First-principles data

Task: estimate the r²SCAN+rVV10 result for Ag2WSe4 [I-42m].
Answer: cell volume V (Z = 2) 372.4 Å³ and volume per atom 26.60 Å³

Q: What does BEEF-vdW give for GeBi4Te7 [P-3m1]?
A: The cell volume V is 429.9 Å³ and the number of atoms in the cell is 12.

Q: What does DFT-PBE give for BiAs [P6₃mc]?
A: The cell volume V (Z = 2) is 142.6 Å³.

Q: What does DFT-PBEsol give for Fe₅CoRh₂ [P4₂/mmc]?
A: The cell volume V is 193.8 Å³ and the number of formula units Z is 2.

Task: estimate the DFT-HSE06 result for PtCd2 [Fm-3m].
Answer: cell volume V 263.1 Å³ and number of atoms in the cell 12

Task: estimate the r²SCANh result for Cr2TcO6 [P-31m].
Answer: cell volume V (Z = 1) 87.21 Å³ and volume per atom 9.690 Å³

Q: What does DFT-r2SCAN give for ZrSe [P4/nmm]?
A: The cell volume V (4 atoms) is 83.76 Å³ and the volume per atom is 20.94 Å³.

Q: What does r²SCAN+D3(BJ) give for TiSnSSe3 [Cm]?
A: The cell volume V (24 atoms) is 569.2 Å³.

Task: estimate the MACE-MPA-0 (machine-learned potential) result for CdZn₄O₅ [I4/mmm].
Answer: cell volume V 219.4 Å³, number of atoms in the cell 20 and volume per atom 10.97 Å³

Q: What does DFT-r2SCAN give for Cs2PtPa3O12 [R-3m]?
A: The cell volume V (hexagonal axes) is 1045 Å³ and the number of formula units Z is 3.

Q: What does DFT-r2SCAN give for Ba5(AsO4)3Cl [P63/m]?
A: The cell volume V is 752.6 Å³ and the number of atoms in the cell is 42.

Q: What does PET-MAD-S 1.6 (machine-learned potential) give for NaCu₂VSe₄ [P4̄2m]?
A: The cell volume V is 219.0 Å³ and the number of atoms in the cell is 8.